Crystal, Space group, Functional, Elastic stiffness C44 [GPa], Elastic stiffness C55 [GPa], Elastic stiffness C66 [GPa], Elastic stiffness C14 [GPa], Elastic stiffness C15 [GPa], Elastic stiffness C16 [GPa]
AgP15, #2, r2SCAN+rVV10, 25.3, 16.4, 38.3, -2.1, -9.2, 15.5